## tetragonal Ti₂NbRu₃ (P4/mmm, No. 123), 99Ru Mössbauer resonance
r2SCAN meta-GGA results
mean isomer shift against Ru metal: 0.03 mm/s

## tetragonal Ru₂RhPt (P4mm, No. 99), 99Ru Mössbauer resonance
r2SCAN meta-GGA results
mean isomer shift against Ru metal: -0.03 mm/s

## tetragonal ScHf₄Ru₅ (P4/mmm, No. 123), 99Ru Mössbauer resonance
r2SCAN meta-GGA results
mean isomer shift against Ru metal: -0.10 mm/s

## trigonal PdRu₂O₆ (P321, No. 150), 99Ru Mössbauer resonance
r2SCAN meta-GGA results
mean isomer shift against Ru metal: -0.21 mm/s

## Ru5GaAl4 (P4/mmm), 99Ru Mössbauer spectrum
r2SCAN meta-GGA results
mean isomer shift against Ru metal: -0.42 mm/s

## triclinic KRuBr₅ (P1̄, No. 2), 99Ru Mössbauer resonance
r²SCAN+rVV10 results
mean isomer shift against Ru metal: -0.50 mm/s

## Zr5TaRu4 (P4/mmm), 99Ru Mössbauer spectrum
r2SCAN meta-GGA results
mean isomer shift against Ru metal: -0.04 mm/s